Within r2SCAN meta-GGA, Co2GeSi (P21, monoclinic) is found to have a volume of the conventional unit cell of 90.00 Å³, a number of atoms in the cell of 8 and a volume per atom of 11.25 Å³.
Hf8Zr3TiN4 (C2/m, monoclinic) was studied in r2SCAN meta-GGA, where its volume of the conventional unit cell equals 552.3 Å³ and its number of formula units Z equals 2.
Within r2SCAN+rVV10, KZrPS5 (C2/m) is found to have a conventional cell volume of 830.4 Å³ and a number of atoms in the cell of 32.
Within PET-MAD-S 1.6 (machine-learned potential), Zn2SSe (P3m1, trigonal) is found to have a unit cell volume of 169.3 Å³ and a number of formula units Z of 2.
HfPtGe (P-62m, hexagonal) was studied in PET-MAD-S 1.6 (machine-learned potential), where its conventional cell volume equals 152.7 Å³, its number of formula units Z equals 3 and its volume per atom equals 16.96 Å³.
Within DFT (PBE), arsenopyrite-type CoSb2 is found to have a cell volume V (12 atoms) of 244.9 Å³.
Within PET-MAD-S 1.6 (machine-learned potential), CaTlAlS4 (Cmcm) is found to have a cell volume V of 688.6 Å³, a number of atoms in the cell of 28 and a volume per atom of 24.59 Å³.
Within r2SCAN+rVV10, ZrHfO4 (I-4m2, tetragonal) is found to have a volume of the unit cell of 168.3 Å³ and a number of atoms in the cell of 12.
ScNiCu (Cmcm) was studied in PET-OMat-S (machine-learned potential), where its volume of the unit cell equals 177.0 Å³ and its number of formula units Z equals 4.
Cs7PdP2 (Cmcm, orthorhombic) was studied in r2SCAN meta-GGA, where its volume of the unit cell (40 atoms) equals 2902 Å³ and its volume per atom equals 72.55 Å³.
W2N (P63/mmc, hexagonal) was studied in WC, where its unit cell volume (6 atoms) equals 72.47 Å³.
CsYCdI6 (P312, trigonal) was studied in vdW-DF3-opt2 (remark: doubtful: it relaxed to a cell whose proportions differ from the given one's by over 8%), where its unit cell volume (9 atoms) equals 427.1 Å³ and its volume per atom equals 47.45 Å³.
Within DFT (PBEsol), PtCo2Si6 (Immm, orthorhombic) is found to have a conventional cell volume of 243.7 Å³ and a number of formula units Z of 2.
Within DFT (PBEsol), AgCu2Sn2 (P-6m2, hexagonal) is found to have a cell volume V of 94.94 Å³ and a number of atoms in the cell of 5.
HfWNbC3 (P3m1, trigonal) was studied in DFT (PBE), where its unit cell volume (6 atoms) equals 68.06 Å³.
Ti4SiC5 (R3m, rhombohedral) was studied in rev-vdW-DF2, where its unit cell volume (hexagonal axes, 30 atoms) equals 351.5 Å³ and its volume per atom equals 11.72 Å³.
Within r2SCAN+rVV10, K2TiPoS2 (Cmcm) is found to have a unit-cell volume of 691.0 Å³ and a number of atoms in the cell of 24.
Within DFT (PBEsol), LaCoAl (Pbcm, orthorhombic) is found to have a cell volume of 229.0 Å³ and a number of formula units Z of 4.
Within DFT (PBEsol), Zr4CoPt (P4/mcc) is found to have a cell volume of 224.1 Å³, a number of atoms in the cell of 12 and a volume per atom of 18.68 Å³.
AgCoS2 (R-3m, rhombohedral) was studied in r2SCAN meta-GGA, where its conventional cell volume (hexagonal axes, 12 atoms) equals 205.9 Å³.
Within DFT (PBE), W3Mo2 (C2/m, monoclinic) is found to have a volume of the unit cell of 159.8 Å³ and a number of formula units Z of 2.
beta-Mg2P2O7 (C2/m, monoclinic) was studied in PET-OMat-S (machine-learned potential), where its unit cell volume (Z = 2) equals 242.4 Å³ and its volume per atom equals 11.02 Å³.
Ca2Ga3Ge (Pmm2) was studied in r2SCAN meta-GGA, where its cell volume equals 135.6 Å³ and its number of formula units Z equals 1.
orthorhombic NiGe (Pnma, orthorhombic) was studied in DFT (PBEsol), where its cell volume equals 104.9 Å³, its number of formula units Z equals 4 and its volume per atom equals 13.12 Å³.
Within rVV10, 2H-GaSb is found to have a unit cell volume of 120.6 Å³ and a number of atoms in the cell of 4.
InCl5 (P2/m, monoclinic) was studied in r2SCAN+rVV10, where its volume of the conventional unit cell (6 atoms) equals 164.4 Å³.
TaWInC (P-6m2, hexagonal) was studied in PET-MAD-S 1.6 (machine-learned potential), where its unit cell volume equals 121.0 Å³ and its number of formula units Z equals 2.
In3Al3As4Bi2 (Cm) was studied in DFT (PBEsol), where its cell volume V (24 atoms) equals 677.1 Å³.
TiSn3O8 (Immm, orthorhombic) was studied in r2SCAN meta-GGA, where its unit-cell volume equals 281.7 Å³ and its number of atoms in the cell equals 24.
Within SevenNet-0 (machine-learned potential), MgZnSc4N4F4 (F-43m, cubic) is found to have a conventional cell volume of 755.4 Å³ and a number of formula units Z of 4.
CuInTe2 (I-42d) was studied in DFT-LDA, where its unit cell volume (16 atoms) equals 454.8 Å³.
Ba3PtPd4Au4 (P2, monoclinic) was studied in r2SCAN meta-GGA, where its unit cell volume equals 517.7 Å³ and its number of formula units Z equals 2.